Computed values

Ca3Ga3SnGe2H3 (R3) | PBE | conventional cell volume (hexagonal axes) 678.8 Å³ | number of formula units Z 3
Ti4GaC2Se (#187) | SevenNet-l3i5 (machine-learned potential) | cell volume (Z = 1) 109.5 Å³ | volume per atom 13.68 Å³